Computed values

Crystal; Symmetry; Case; Functional; Surface energy σ [J/m2]
Hg2SnSiP4; I-4; (102) surface; r2SCAN; 0.7
(221)-oriented Mn3Al surface; Pm-3m, #221; -; r2SCAN; 1.8